Simulation summary

vdW-DF-cx run on Sn3SeS2 [P21/m] finished: net magnetic moment = 0.00 μB/atom
r2SCAN meta-GGA run on Ti6SiSb [Pm-3] finished: net magnetic moment = 0.73 μB/atom
r2SCAN+U+rVV10 run on RbCrCl3 [Imma] finished: net magnetic moment = 0.00 μB/atom
r2SCAN meta-GGA run on SrNi2B2 [Cmcm] finished: net magnetic moment = 0.00 μB/atom
r2SCAN+rVV10 run on PbZrF8 [P-1] finished: net magnetic moment = 0.00 μB/atom
r2SCAN meta-GGA run on CePtAl4Ge2 [R-3m] finished: net magnetic moment = 0.00 μB/atom
r2SCAN meta-GGA run on Li3Y3P4 [R-3m] finished: net magnetic moment = 0.00 μB/atom
r2SCAN+rVV10 run on TlAsSe2 [R-3m] finished: net magnetic moment = 0.00 μB/atom